Crystal  Symmetry  Functional  Remark  Result
zinc oxide  -  GGA-PBE  -  unit cell volume (4 atoms) 49.64 Å³
V2CrW3Pt6  C2/m  GGA-PBEsol  not the ground state  unit cell volume (Z = 2) 345.9 Å³
monoclinic Cu₂CdGeSSe₃  Cm  GGA-PBEsol  -  unit cell volume (16 atoms) 349.2 Å³
rhombohedral ordered MgS₀.₅Se₀.₅  R-3m  r2SCAN meta-GGA  -  unit cell volume (hexagonal axes) 227.1 Å³; number of atoms in the cell 12
tetragonal BaMgI₄  P4/nbm  r2SCAN+rVV10  -  unit cell volume 510.8 Å³; number of formula units Z 2; volume per atom 42.57 Å³
TlCdI3  Cmcm  r2SCAN+rVV10  -  unit cell volume 720.6 Å³; number of atoms in the cell 20
hexagonal Mn₄ZnGaC₂  P-6m2  r2SCAN meta-GGA  doubtful  unit cell volume 90.28 Å³; number of formula units Z 1
monoclinic ordered TiGe₀.₅Si₁.₅  C2  GGA-PBEsol  -  unit cell volume (12 atoms) 170.6 Å³
NbRh3  Pm-3m  PET-MAD (a learned potential that was trained on r2SCAN), at its own relaxed structure and not DFT's  -  unit cell volume 57.84 Å³; number of atoms in the cell 4
tetragonal Na₂FeH₄  I4/mmm  rMS-RPBEl  doubtful: the cell isn't fully relaxed  unit cell volume (14 atoms) 139.9 Å³; volume per atom 9.994 Å³
rhombohedral KRhTe₂  R-3m  r2SCAN meta-GGA  -  unit cell volume (hexagonal axes, Z = 3) 338.0 Å³
trigonal SnSiO₄  P321  GGA-PBE  -  unit cell volume 240.8 Å³; number of formula units Z 2; volume per atom 20.07 Å³
tetragonal ScRhCu₂  I4/mmm  DFT-LDA  -  unit cell volume (Z = 2) 105.6 Å³
cubic Na₃CaYS₄  P-43m  PET-OMat-S (machine-learned potential)  -  unit cell volume (9 atoms) 247.8 Å³
cubic Rb₃NaMg₄H₁₂  Im-3m  r2SCAN meta-GGA  -  unit cell volume 525.6 Å³; number of formula units Z 2
rhombohedral Be₂Zn₃S₃Te₂  R3m  HSE06 hybrid DFT  -  unit cell volume (hexagonal axes) 631.9 Å³; number of formula units Z 3
orthorhombic AlSc₂N₃  Immm  PET-MAD-S 1.6 (machine-learned potential)  -  unit cell volume 124.2 Å³; number of atoms in the cell 12
hexagonal NiB₂  P6₃/mmc  OFR2  -  unit cell volume (6 atoms) 47.84 Å³
orthorhombic Pb₄Zr₂HfTiO₁₂  Amm2  GGA-PBEsol  -  unit cell volume 553.9 Å³; number of atoms in the cell 40
orthorhombic ordered BaSe₀.₇₅Te₀.₂₅  Pmmm  GGA-PBEsol  -  unit cell volume (8 atoms) 294.5 Å³; volume per atom 36.81 Å³
orthorhombic tin(II) pyrophosphate  Fdd2  r2SCAN meta-GGA  -  unit cell volume (Z = 8) 1548 Å³
tetragonal Li₂CuGa₄  P4/mmm  r2SCAN meta-GGA  -  unit cell volume 107.0 Å³; number of formula units Z 1; volume per atom 15.29 Å³
monoclinic C₂₈H₁₈N₂O₂  P2₁/c  optPBE-vdW  -  unit cell volume 963.4 Å³; number of formula units Z 2
Ni2In3  P-3m1  GGA-PBE  -  unit cell volume 91.35 Å³; number of atoms in the cell 5